DFT results

- MgTi4GeN4 (P6_3/mmc, No. 194): r2SCAN meta-GGA electrical resistivity due to phonon scattering at 300 K in the direction of highest conductivity, calculated with r²SCAN 181.92 μΩ·cm, ρ_max/ρ_min over crystal directions in r2SCAN 1.71, Ziman resistivity ρ_e-ph at T = 77 K (r²SCAN) 16.65 μΩ·cm, phonon-limited temperature coefficient of resistivity α (300 K) 0.445 % per K, Drude momentum relaxation time at T = 300 K calculated with r²SCAN 8.0 fs, plasma energy ħω_p (r2SCAN) 1.70 eV